When Y2TaReB8 [Pmc21] is calculated with Meep, on r2SCAN with the gap of HSE06, the wire-grid PER at 365 nm is 35.5 dB and the pass-axis transmittance of the wire grid at 365 nm is 64 %.

When Ni8Sn [I4/mmm] is calculated with HSE06 (remark: doubtful: it relaxed to a cell whose proportions differ from the given one's by over 8%), the mean density of states in a window of roughly ±0.2 eV centred on EF is 0.330 states/eV per atom, the spin polarisation near the Fermi level is -21.85 % and the maximum local spin moment is 0.822 μ_B.

When CuIrZn4 [Cmcm] is calculated with r2SCAN, the spectral reflectance R(λ) at 450 nm is 47 %, the spectral reflectance R(λ) at 550 nm is 54 %, the spectral reflectance R(λ) at 633 nm is 56 % and the spectral reflectance R(λ) at 650 nm is 56 %.

When AsCu2FeO6 [P1] is calculated with r2SCAN+U, the electron effective mass m* is 15.00 m_0.

We ran r2SCAN+U shifted to the HSE06 gap on BH2Mn2NaO11Si3 [P-1] and found that its E_onset (direct absorption, α = 1/μm) is 5.72 eV, its calculated offset of the absorption onset above the band gap is 1.18 eV, its E_onset (direct absorption, α = 10/μm) is 7.61 eV, its coefficient of direct absorption for 589 nm light is 0.00 per μm and its ideal solar conversion efficiency of a 0.5 micron thick PV cell without phonon-assisted absorption is 0.0 %.

We ran LDA on ZnIn2SnN4 [I-4] and found that its formation enthalpy is -0.23 eV atom⁻¹.

We ran r2SCAN+rVV10 on the 121Sb Mössbauer spectrum of TlMgSbTe3 [P21/m] and found that its Sb Mössbauer isomer shift with respect to InSb is -6.49 mm/s, its Sb quadrupole interaction eQV_zz is 2.13 mm/s, its Vzz(Sb) is -4.86 ×10²¹ V/m² and its electric field gradient asymmetry η at the antimony nucleus is 0.41.

We ran LDA on LiMgIrSn [F-43m] and found that its lowest Γ-point phonon frequency excluding acoustic modes (imaginary reported as negative) is 140.1 1/cm.

We ran r2SCAN on MoPd6Sn [P4/mmm] and found that its ωp is 3.52 eV, its root-mean-square Fermi velocity is 3.71 ×10⁵ m/s, its ρλ is 16.2 ×10⁻¹⁶ Ω m², its minimum plasma frequency is 3.38 eV, its maximum plasma energy ħω_p is 3.60 eV and its ρ × λ (best axis) is 15.3 ×10⁻¹⁶ Ω m².

We ran r2SCAN on Hf15SiO32 [P1] and found that its formation energy relative to the convex hull is 51 meV/atom, its cohesive energy is 7.69 eV atom⁻¹, its density ρ is 9.74 g/cm3, its energy of formation including the spin-orbit interaction is -3.702 eV atom⁻¹ and its atomization energy per atom with SOC is 7.57 eV atom⁻¹.

When ordered Hf0.5Ti0.5P [P6_3mc] is calculated with r2SCAN, the Re εr at 633 nm wavelength is -2.4 and the absorptive part ε2 of the complex permittivity for 633 nm light is 18.

We ran r2SCAN+rVV10 on InVI3 [Cmcm] and found that its mean atomic volume is 33.4 Å³/atom.